Simulation summary

orthorhombic Ti2VMoSi8 (space group C222, #21) / PET-OMat-S (machine-learned potential) / conventional cell volume 327.3 Å³ / number of formula units Z 2
Pb2MgSnTe4 (space group R-3m) / DFT-r2SCAN / volume of the unit cell (hexagonal axes) 771.1 Å³ / number of formula units Z 3 / volume per atom 32.13 Å³